Computed values

With r2SCAN, quasi-harmonic to first order, at constant pressure, with the electrons' part, if any, we obtain for intermetallic SrCaTl<sub>6</sub> (P4/mmm) a C<sub>p</sub>(300 K) from r2SCAN of 216.0 J/(mol K).
With r2SCAN, quasi-harmonic to first order, at constant pressure, with the electrons' part, if any, we obtain for calcium silver arsenide (CaAgAs) (Pnma) a C<sub>p</sub>(300 K) from r2SCAN of 74.4 J/(mol K).
With r2SCAN, quasi-harmonic to first order, at constant pressure, we obtain for PbFCl-type strontium bromide fluoride (SrBrF) a C<sub>p</sub>(300 K) from r2SCAN of 72.9 J/(mol K).
With r2SCAN, quasi-harmonic to first order, at constant pressure, with the electrons' part, if any, we obtain for intermetallic PrNi<sub>5</sub> (P6/mmm) a C<sub>p</sub>(300 K) from r2SCAN of 146.4 J/(mol K). When it is measured, the heat capacity is 161.2 J/(mol K) (298.15 K, calorimetry).
Calculations on potassium lithium telluride (KLiTe) (P4/nmm) with r2SCAN+rVV10, quasi-harmonic to first order, at constant pressure, with the electrons' part, if any yield a C<sub>p</sub>(300 K) from r2SCAN of 72.9 J/(mol K).
Calculations on calcium silver antimonide (CaAgSb) (P6<sub>3</sub>mc) with r2SCAN, quasi-harmonic to first order, at constant pressure, with the electrons' part, if any yield a C<sub>p</sub>(300 K) from r2SCAN of 75.9 J/(mol K).
Calculations on cesium beryllium phosphide (Cs<sub>4</sub>BeP<sub>2</sub>) (R-3m) with r2SCAN+rVV10, quasi-harmonic to first order, at constant pressure yield a C<sub>p</sub>(300 K) from r2SCAN of 166.6 J/(mol K).
With r2SCAN, quasi-harmonic to first order, at constant pressure, with the electrons' part, if any, we obtain for hafnium zirconium iridium nitride (Hf<sub>2</sub>Zr<sub>3</sub>Ir<sub>3</sub>N) (P6<sub>3</sub>/mcm) a C<sub>p</sub>(300 K) from r2SCAN of 218.7 J/(mol K).
Calculations on intermetallic DyGa<sub>3</sub> (Pm-3m) with r2SCAN, quasi-harmonic to first order, at constant pressure, with the electrons' part, if any yield a C<sub>p</sub>(300 K) from r2SCAN of 100.8 J/(mol K).
With r2SCAN+rVV10, quasi-harmonic to first order, at constant pressure, we obtain for corundum-type dititanium trioxide (Ti2O3) a C<sub>p</sub>(300 K) from r2SCAN of 97.5 J/(mol K). As measured, it has a heat capacity of 97.4 J/(mol K) (298 K).
Calculations on calcium copper sulfide (CaCu<sub>2</sub>S<sub>2</sub>) (P-3m1) with r2SCAN, quasi-harmonic to first order, at constant pressure, with the electrons' part, if any yield a C<sub>p</sub>(300 K) from r2SCAN of 121.5 J/(mol K).
Calculations on intermetallic Sc<sub>2</sub>Ni<sub>2</sub>Sn (P4/mbm) with r2SCAN, quasi-harmonic to first order, at constant pressure, with the electrons' part, if any yield a C<sub>p</sub>(300 K) from r2SCAN of 123.5 J/(mol K).
Calculations on intermetallic Y<sub>2</sub>Ir<sub>3</sub>Al<sub>9</sub> (Cmcm) with r2SCAN, quasi-harmonic to first order, at constant pressure, with the electrons' part, if any yield a C<sub>p</sub>(300 K) from r2SCAN of 316 J/(mol K).
With r2SCAN+D4, quasi-harmonic to first order, at constant pressure, we obtain for Al<sub>2</sub>Si<sub>3</sub>O<sub>8</sub>(OH)<sub>2</sub>·H<sub>2</sub>O (P1) a C<sub>p</sub>(300 K) from r2SCAN of 282 J/(mol K).
Calculations on intermetallic Ca<sub>3</sub>LaPd<sub>4</sub> (Im-3m) with r2SCAN, quasi-harmonic to first order, at constant pressure, with the electrons' part, if any yield a C<sub>p</sub>(300 K) from r2SCAN of 202.4 J/(mol K).
With r2SCAN+rVV10, quasi-harmonic to first order, at constant pressure, we obtain for potassium lutetium gold oxide (KLu<sub>2</sub>AuO<sub>4</sub>) (P-3m1) a C<sub>p</sub>(300 K) from r2SCAN of 169.6 J/(mol K).
Calculations on Ni3InN (Pm-3m) with r2SCAN, quasi-harmonic to first order, at constant pressure yield a C<sub>p</sub>(300 K) from r2SCAN of 113.0 J/(mol K).
With r2SCAN, quasi-harmonic to first order, at constant pressure, with the electrons' part, if any, we obtain for Li<sub>5</sub>NdB<sub>16</sub>O<sub>28</sub> (P1) a C<sub>p</sub>(300 K) from r2SCAN of 660 J/(mol K).
Calculations on ZrTe (zirconium monotelluride) (P-6m2) with r2SCAN+D4, quasi-harmonic to first order, at constant pressure yield a C<sub>p</sub>(300 K) from r2SCAN of 48.2 J/(mol K).
With r2SCAN, quasi-harmonic to first order, at constant pressure, with the electrons' part, if any, we obtain for intermetallic ZrPtSn (F-43m) a C<sub>p</sub>(300 K) from r2SCAN of 72.3 J/(mol K).
With r2SCAN+rVV10, quasi-harmonic to first order, at constant pressure, with the electrons' part, if any, we obtain for rock-salt lanthanum monoselenide (LaSe) a C<sub>p</sub>(300 K) from r2SCAN of 49.8 J/(mol K). Experiment gives it a heat capacity of 11.757 cal/(mol K) (298 K).
Calculations on Th<sub>2</sub>TiGeO<sub>8</sub> (I-4m2) with r2SCAN, quasi-harmonic to first order, at constant pressure yield a C<sub>p</sub>(300 K) from r2SCAN of 232 J/(mol K).
Calculations on ε-titanium(II) hydride (TiH2) (I4/mmm) with r2SCAN, quasi-harmonic to first order, at constant pressure yield a C<sub>p</sub>(300 K) from r2SCAN of 29.1 J/(mol K). When TiH2 (I4/mmm) is measured, the heat capacity is 30.3 J/(mol K) (298.15 K).
Calculations on yttrium gold antimonide (Y<sub>3</sub>Au<sub>3</sub>Sb<sub>4</sub>) (I-43d) with r2SCAN, quasi-harmonic to first order, at constant pressure, with the electrons' part, if any yield a C<sub>p</sub>(300 K) from r2SCAN of 249 J/(mol K).